* AlInAg$_{2}$Te$_{4}$ (space group No. 82): r2SCAN and r2SCAN+rVV10 electronic permittivity 8.55, ionic permittivity 2.16, refractive index 2.92, birefringence 0.002, reflectance below the gap 0.240, electronic polarisability 43.5 Å³ per formula unit
* LaSr$_{2}$Te$_{3}$ (space group No. 164): r2SCAN+rVV10 states at the Fermi level 0.32 per eV per atom
* Sr$_{5}$BaSSe$_{3}$Te$_{2}$ (space group No. 8), -0.8% axial strain in the [100] direction: HSE06 computed smallest direct gap 2.732 eV, energy relative to the unstrained cell 0.518 meV/atom, uniaxial stress, positive in tension -0.628 GPa
* Ga$_{3}$Ag$_{2}$Ca (space group No. 191): r²SCAN density of states within about 0.2 eV of the Fermi level 0.260 states/eV per atom
* CuAg$_{2}$SiTe$_{4}$ (space group No. 121), +1% axial strain in the [001] direction: PBEsol lowest optical phonon at the zone centre (negative if imaginary) 46.87 cm⁻¹
* hexagonal CuAlO$_{2}$ (11-20)/AlN (11-20) heterointerface: r2SCAN+rVV10 with HSE06 band edges valence offset (film less substrate) 1.00 eV, conduction offset (film less substrate) -1.14 eV
* Ca$_{2}$Sr$_{2}$P$_{2}$O (space group No. 139), (110) surface: r2SCAN+rVV10 surface energy 0.91 J/m2
* tetragonal MoSrO$_{4}$, Sr self-interstitial: r2SCAN with HSE06 band edges (remark: further charges may be stable) transition level above valence band (+2/+1) 3.62 eV, transition level below conduction band (+2/+1) 1.63 eV, transition level above valence band (+1/0) 4.33 eV, transition level below conduction band (+1/0) 0.92 eV
* Zn deposited on 6H-SiC (0001): r2SCAN with HSE06 band edges (remark: this method failed its lab check) electron barrier 1.22 eV, hole barrier 1.69 eV
* MnNi$_{2}$F$_{6}$ (space group No. 162): r2SCAN+U bulk modulus 103 GPa
* Zn$_{2}$Pt$_{9}$Ti (space group No. 123): r²SCAN electrons per atom (filled shells, Ti 3d) 2.8, band centre from the Fermi level (filled shells, Ti 3d) -2.98 eV, electrons per atom (filled shells, Pt 5d) 9.0, band centre from the Fermi level (filled shells, Pt 5d) -3.50 eV, electrons per atom (filled shells, Zn 3d) 10, band centre from the Fermi level (filled shells, Zn 3d) -7.04 eV
* AuAg$_{3}$Sr$_{2}$ (space group No. 8): r²SCAN states at the Fermi level per eV per atom of its element (Sr 4d) 0.40, states at the Fermi level per eV per atom of its element (Ag 4d) 0.024, states at the Fermi level per eV per atom of its element (Au 5d) 0.039
* ordered inverse spinel TiMg$_{2}$O$_{4}$, vacant O site, position 8d, fractional coordinates 0.03, 0.26, 0.75, growth limit with the lowest E$_{form}$ for this defect: r2SCAN with HSE06 band edges (remark: further charges may be stable) formation energy with Fermi level at valence band top (charge +2) -5.68 eV, formation energy with Fermi level at valence band top (charge +1) -1.98 eV, formation energy with Fermi level at valence band top (charge 0) 2.09 eV
* YAg$_{2}$CsCl$_{6}$ (space group No. 148): HSE06 mean electron effective mass 0.49 m_e
* Zn$_{3}$CuPd$_{2}$Hf$_{3}$ (space group No. 189): r²SCAN quadrupole coupling size (Pd) 214 MHz, highest NQR line (Pd) 64.3 MHz, field gradient Vzz (Cu) 1.73 ×10²¹ V/m², field gradient's asymmetry (Cu) 0.00, quadrupole coupling size (Cu) 9.19 MHz, highest NQR line (Cu) 4.59 MHz
* film of PtGe$_{2}$ (010) on CuBS$_{2}$ (110): r2SCAN+rVV10 shortest distance across 2.10 Å, interface dipole 0.32 eV
* ZnCd$_{2}$MgTe$_{4}$ (space group No. 82), N at the Te position: HSE06 (remark: further charges may be stable) transition level above valence band (+1/-1) 0.17 eV, transition level below conduction band (+1/-1) 1.97 eV
* 1T-ZrS$_{2}$: HSE06 computed smallest direct gap 2.393 eV
* Ag2CO3 (space group P21/m), +0.75% shear strain between [001] and [010]: HSE06 lowest optical phonon at the zone centre (negative if imaginary) 18.73 cm⁻¹
* Al4CO4 (space group Cmc21), C vacancy: r2SCAN with HSE06 band edges (remark: further charges may be stable) unpaired electrons (charge +2) 0.00, unpaired electrons (charge +1) 1, unpaired electrons (charge 0) 0.00, unpaired electrons (charge -1) 1
* In$_{3}$Sc$_{12}$Y (space group No. 123): r²SCAN formation energy -0.23 eV/atom
* Y3Ag2Zn4 (space group C2/m): r²SCAN width of hyperbolic range 0.00 eV, mean interband ε2 from 800 to 2500 nm 36
* Ru$_{5}$V$_{3}$ (space group No. 55), (100) surface, film thickness 7.8 Å: r²SCAN density of states within about 0.2 eV of the Fermi level 0.806 states/eV per atom
* Hf2SnSb3 (space group P-4m2), +0.75% biaxial strain in the (100) plane: PBEsol density of states within about 0.2 eV of the Fermi level 0.351 states/eV per atom, energy relative to the unstrained cell 1.350 meV/atom, mean in-plane stress, positive in tension 1.230 GPa
* LiZnAsO$_{4}$·H$_{2}$O (space group No. 33): r²SCAN gap slope with pressure 39.0 meV/GPa, computed gap slope with log volume -1.38 eV, computed least direct gap slope with log volume -1.90 eV, hydrostatic bulk modulus 35.3 GPa
* AlZnY (space group No. 187): r²SCAN daylight through a 10 nm film 41 %, width of hyperbolic range 0.00 eV, mean interband ε2 from 800 to 2500 nm 23
* Au$_{2}$BaGeSe$_{2}$S$_{2}$ (space group No. 5): r²SCAN powder d 21.4 pm/V, largest d with pump and harmonic polarised alike 30.9 pm/V, Miller ratio 0.111 pm/V
* MnHfGe (space group No. 189): PET-OMat-S (machine-learned potential) highest zone-centre vibration of the computed cell 289.5 cm⁻¹
* CrVNb$_{2}$ (space group No. 123): RPA@r2SCAN (remark: doubtful: it includes the strain energy of another functional's geometry) formation energy 0.07 eV/atom
* ilmenite-type ZnTiO3 (space group R-3), +2.4% biaxial strain in the (0001) plane, other dimensions held: SG4 energy relative to the unstrained cell 17.00 meV/atom, mean in-plane stress, positive in tension 10.85 GPa
* PbCuDy (space group No. 186): r2SCAN+SOC (remark: The undoped crystal's own electrons and holes change the coefficient by 10 μV/K or more up to 10²⁰ per cm³ at 300 K, up to 10²⁰ at 600 K and up to 10²¹ at 900 K, and the second set's often at heavier doping and lower temperature too. Those values, of which some even have their sign reversed, hang on the overlap, and on giving electrons and holes the same relaxation time. r2SCAN can close a real gap. In the DFT code and without spin-orbit coupling, HSE06 gives these bands no gap) undoped Seebeck coefficient (300 K) -15 μV/K, undoped Seebeck coefficient (600 K) -27 μV/K, undoped Seebeck coefficient (900 K) -34 μV/K
* NiCuRb$_{2}$O$_{4}$ (space group No. 43): HSE06 computed least direct gap 2.78 eV